Compound, Space group, Functional, Result
Cd2 Hg1 Te3, #156, Stillinger-Weber (force field), volume of the conventional unit cell 203.3 Å³; number of formula units Z 1
Ga2TeS, P4/mmm, GGA-PBEsol, volume of the unit cell 84.84 Å³; number of formula units Z 1
Ca3 Cd1 S4, #215, r²SCAN, unit cell volume 236.5 Å³; number of formula units Z 1
stannite Cu2CdSnS4, #121, PET-OMat-S (machine-learned potential), cell volume V (16 atoms) 347.4 Å³